Computed values

r2SCAN run on VW4Cr5 (P4/mmm) finished: spectral reflectance R(λ) at 450 nm = 57 %, spectral reflectance R(λ) at 550 nm = 59 %, spectral reflectance R(λ) at 633 nm = 60 %, spectral reflectance R(λ) at 650 nm = 61 %
r2SCAN run on HfRuAl (P-62m) finished: spectral reflectance R(λ) at 450 nm = 48 %, spectral reflectance R(λ) at 550 nm = 50 %, spectral reflectance R(λ) at 633 nm = 48 %, spectral reflectance R(λ) at 650 nm = 47 %
r2SCAN run on Y3Mg2RhPt2Zn (Amm2) finished: spectral reflectance R(λ) at 450 nm = 46 %, spectral reflectance R(λ) at 550 nm = 45 %, spectral reflectance R(λ) at 633 nm = 61 %, spectral reflectance R(λ) at 650 nm = 62 %
r2SCAN run on Ti4Ru5Sn (P4/mmm) finished: spectral reflectance R(λ) at 450 nm = 61 %, spectral reflectance R(λ) at 550 nm = 57 %, spectral reflectance R(λ) at 633 nm = 58 %, spectral reflectance R(λ) at 650 nm = 57 %
r2SCAN run on A15 Nb3In finished: spectral reflectance R(λ) at 450 nm = 58 %, spectral reflectance R(λ) at 550 nm = 57 %, spectral reflectance R(λ) at 633 nm = 63 %, spectral reflectance R(λ) at 650 nm = 63 %
r2SCAN run on Cu3Au3Zn2 (Immm) finished: spectral reflectance R(λ) at 450 nm = 52 %, spectral reflectance R(λ) at 550 nm = 71 %, spectral reflectance R(λ) at 633 nm = 87 %, spectral reflectance R(λ) at 650 nm = 88 %
r2SCAN run on Tm2Zn17 (R-3m) finished: spectral reflectance R(λ) at 450 nm = 67 %, spectral reflectance R(λ) at 550 nm = 59 %, spectral reflectance R(λ) at 633 nm = 60 %, spectral reflectance R(λ) at 650 nm = 61 %
r2SCAN run on Ba2Ni4Ga3Si (P-4m2) finished: spectral reflectance R(λ) at 450 nm = 44 %, spectral reflectance R(λ) at 550 nm = 52 %, spectral reflectance R(λ) at 633 nm = 60 %, spectral reflectance R(λ) at 650 nm = 61 %
r2SCAN run on Ba2MgAg (Cmcm) finished: spectral reflectance R(λ) at 450 nm = 57 %, spectral reflectance R(λ) at 550 nm = 63 %, spectral reflectance R(λ) at 633 nm = 60 %, spectral reflectance R(λ) at 650 nm = 60 %
r2SCAN run on C14 ScOs2 finished: spectral reflectance R(λ) at 450 nm = 57 %, spectral reflectance R(λ) at 550 nm = 61 %, spectral reflectance R(λ) at 633 nm = 64 %, spectral reflectance R(λ) at 650 nm = 63 %
r2SCAN run on Sc2AuGa2 (P4/mbm) finished: spectral reflectance R(λ) at 450 nm = 53 %, spectral reflectance R(λ) at 550 nm = 46 %, spectral reflectance R(λ) at 633 nm = 48 %, spectral reflectance R(λ) at 650 nm = 49 %
r2SCAN run on Pt4AgBi (F-43m) finished: spectral reflectance R(λ) at 450 nm = 54 %, spectral reflectance R(λ) at 550 nm = 63 %, spectral reflectance R(λ) at 633 nm = 65 %, spectral reflectance R(λ) at 650 nm = 65 %
r2SCAN run on Au5As (Amm2) finished: spectral reflectance R(λ) at 450 nm = 57 %, spectral reflectance R(λ) at 550 nm = 68 %, spectral reflectance R(λ) at 633 nm = 73 %, spectral reflectance R(λ) at 650 nm = 73 %
r2SCAN run on ordered YIn1.5Ga1.5 (Pmmm) finished: spectral reflectance R(λ) at 450 nm = 68 %, spectral reflectance R(λ) at 550 nm = 71 %, spectral reflectance R(λ) at 633 nm = 70 %, spectral reflectance R(λ) at 650 nm = 70 %
r2SCAN run on TiCo3B2 (P6/mmm) finished: spectral reflectance R(λ) at 450 nm = 53 %, spectral reflectance R(λ) at 550 nm = 55 %, spectral reflectance R(λ) at 633 nm = 59 %, spectral reflectance R(λ) at 650 nm = 59 %
r2SCAN run on Pd2In2Al (P-3m1) finished: spectral reflectance R(λ) at 450 nm = 51 %, spectral reflectance R(λ) at 550 nm = 52 %, spectral reflectance R(λ) at 633 nm = 52 %, spectral reflectance R(λ) at 650 nm = 52 %
r2SCAN run on SrCa2Zn2 (Cmmm) finished: spectral reflectance R(λ) at 450 nm = 65 %, spectral reflectance R(λ) at 550 nm = 71 %, spectral reflectance R(λ) at 633 nm = 76 %, spectral reflectance R(λ) at 650 nm = 77 %
r2SCAN run on MnPdAs (P-62m) finished: spectral reflectance R(λ) at 450 nm = 42 %, spectral reflectance R(λ) at 550 nm = 45 %, spectral reflectance R(λ) at 633 nm = 51 %, spectral reflectance R(λ) at 650 nm = 51 %
r2SCAN run on Rh2CuZn6 (C2/m) finished: spectral reflectance R(λ) at 450 nm = 49 %, spectral reflectance R(λ) at 550 nm = 57 %, spectral reflectance R(λ) at 633 nm = 59 %, spectral reflectance R(λ) at 650 nm = 59 %
r2SCAN run on SrAl(PO4)2 (P-3m1) finished: spectral reflectance R(λ) at 450 nm = 2 %, spectral reflectance R(λ) at 550 nm = 3 %, spectral reflectance R(λ) at 633 nm = 3 %, spectral reflectance R(λ) at 650 nm = 3 %
r2SCAN run on SrMgPd2Ga (I-4m2) finished: spectral reflectance R(λ) at 450 nm = 51 %, spectral reflectance R(λ) at 550 nm = 66 %, spectral reflectance R(λ) at 633 nm = 75 %, spectral reflectance R(λ) at 650 nm = 76 %
r2SCAN run on U2Al3C4 (P63/mmc) finished: spectral reflectance R(λ) at 450 nm = 36 %, spectral reflectance R(λ) at 550 nm = 40 %, spectral reflectance R(λ) at 633 nm = 36 %, spectral reflectance R(λ) at 650 nm = 36 %
r2SCAN run on NdPdSn (Pnma) finished: spectral reflectance R(λ) at 450 nm = 39 %, spectral reflectance R(λ) at 550 nm = 42 %, spectral reflectance R(λ) at 633 nm = 44 %, spectral reflectance R(λ) at 650 nm = 44 %
r2SCAN run on La3Mg7In2 (R-3m) finished: spectral reflectance R(λ) at 450 nm = 59 %, spectral reflectance R(λ) at 550 nm = 65 %, spectral reflectance R(λ) at 633 nm = 68 %, spectral reflectance R(λ) at 650 nm = 68 %